alpha-Ti [P6₃/mmc], (0001)-plane biaxial strain: -2.4%, cell clamped out of plane | r2SCAN meta-GGA | bulk resistivity × MFP, c direction: 9.938 10⁻¹⁶ Ω m² | strain-induced change in total energy: 17.80 meV/atom | average in-plane stress (σxx + σyy)/2 (tensile > 0): -7.312 GPa
Ga₃Ni₂ [P3̄m1] | DFT (PBEsol) | bulk resistivity × MFP, c direction: 17.61 10⁻¹⁶ Ω m²
WVHfC₂ [R3m] | DFT (PBEsol) | bulk resistivity × MFP, c direction: 15.47 10⁻¹⁶ Ω m²
IrO2 [P42/mnm], +1.6% biaxial strain in the (001) plane | DFT (PBEsol) | bulk resistivity × MFP, c direction: 16.20 10⁻¹⁶ Ω m² | strain-induced change in total energy: 7.630 meV/atom | average in-plane stress (σxx + σyy)/2 (tensile > 0): 7.035 GPa
W2N [I41/amd], on the lattice of Ti2N | r2SCAN+D3(BJ)-ATM | bulk resistivity × MFP, c direction: 7.165 10⁻¹⁶ Ω m²
ReC₂ [P6₃/mmc] | DFT (PBEsol) | bulk resistivity × MFP, c direction: 6.560 10⁻¹⁶ Ω m²
hcp Li [P63/mmc] | PW91 | bulk resistivity × MFP, c direction: 9.329 10⁻¹⁶ Ω m²
CsCl-type PdMg, (001)-plane biaxial strain: +2%, cell clamped out of plane | DFT (PBEsol) | bulk resistivity × MFP, c direction: 8.703 10⁻¹⁶ Ω m² | average in-plane stress (σxx + σyy)/2 (tensile > 0): 3.443 GPa
VTiSi₂ [P4/mmm] | DFT (PBEsol) | bulk resistivity × MFP, c direction: 11.08 10⁻¹⁶ Ω m²
PdRuHfSi₂ [I4̄m2], fixed HfRuNiSi₂ cell | r2SCAN meta-GGA | bulk resistivity × MFP, c direction: 8.143 10⁻¹⁶ Ω m²
Al₄Ag [I4/mmm] | DFT (PBEsol) | bulk resistivity × MFP, c direction: 10.07 10⁻¹⁶ Ω m²
MoVTaP₃ [P3m1], fixed TaNbMoP₃ cell | r2SCAN meta-GGA | bulk resistivity × MFP, c direction: 27.07 10⁻¹⁶ Ω m²
Al₃Ta [I4/mmm], fixed HfAl₃ cell | r2SCAN meta-GGA | bulk resistivity × MFP, c direction: 40.54 10⁻¹⁶ Ω m²
TiAg [P4/nmm], on the lattice of TiCd | r2SCAN meta-GGA | bulk resistivity × MFP, c direction: 13.90 10⁻¹⁶ Ω m²
AlSc₂C₂ [I4/mmm] | r2SCAN meta-GGA | bulk resistivity × MFP, c direction: 10.48 10⁻¹⁶ Ω m²
SrGa4 [I4/mmm] | DFT (PBEsol) | bulk resistivity × MFP, c direction: 45.32 10⁻¹⁶ Ω m²